Computed values

* orthorhombic beryllium silicon nitride, P dopant on a Si site (PSi), optimal growth conditions for forming the defect: r2SCAN with HSE06 band edges (remark: further charges may be stable) formation energy with Fermi level at valence band top (charge +1) -2.91 eV, formation energy with Fermi level at valence band top (charge -1) 7.96 eV, formation energy with Fermi level at valence band top (charge -2) 14.39 eV, formation energy with Fermi level at valence band top (charge -3) 20.45 eV
* C₁₇H₁₈N₂S₂ (P1̄): r2SCAN+rVV10 mean Bader charge (C) 0.10 e, mean Bader charge (H) 0.05 e, mean Bader charge (N) -1.27 e, mean Bader charge (S) -0.04 e